- Li2 Nb1 O6 Ta1 (space group #146), under biaxial strain of +2.25% in the (11-20) plane: DFT-LDA hole effective mass (harmonic mean over directions) 1.802 m0
- Ga2InP3 (space group P3m1): DFT (PBE) hole effective mass (harmonic mean over directions) 0.172 m0
- half-Heusler ZrCoAs: DFT-LDA hole effective mass (harmonic mean over directions) 1.196 m0, Hill-averaged shear modulus GH 93.30 GPa, E_Hill 238.2 GPa, elastic constant C11 315.1 GPa, elastic constant C12 108.8 GPa
- Na2 O3 Ti1 (space group #15): DFT (PBE) (remark: doubtful) hole effective mass (harmonic mean over directions) 1.477 m0
- CdHgSnTe4 (space group I-4): GLLB-SC hole effective mass (harmonic mean over directions) 0.114 m0
- zinc-blende GaAs (space group F-43m), at 2 GPa: RPBE hole effective mass (harmonic mean over directions) 0.101 m0 [expt.: GaAs (F-43m) at ambient pressure: hole mass 0.5 m_e (298 K)]
- K1 Rb1 Se3 (space group #36): r2SCAN meta-GGA hole effective mass (harmonic mean over directions) 1.892 m0
- B2 P1 Sb1 (space group #160), uniaxial [0001] strain of -1.5%: PBE+D3 hole effective mass (harmonic mean over directions) 0.256 m0, E_strain 3.289 meV per atom, uniaxial stress (+ tensile, − compressive) -4.732 GPa
- Ge1 N8 Si5 (space group #9), uniaxial [100] strain of -1.6%: r2SCAN meta-GGA hole effective mass (harmonic mean over directions) 1.452 m0, E_strain 3.040 meV per atom, uniaxial stress (+ tensile, − compressive) -5.407 GPa
- Al1 As3 Ga2 (space group #119), uniaxial [100] strain of +2.25%, laterally clamped: DFT (PBE) hole effective mass (harmonic mean over directions) 0.127 m0
- cubic spinel cadmium indium oxide: DFT (PBEsol) (remark: doubtful) hole effective mass (harmonic mean over directions) 1.657 m0
- wurtzite beryllium monoxide, under an applied pressure of 6 GPa: DFT-LDA hole effective mass (harmonic mean over directions) 1.054 m0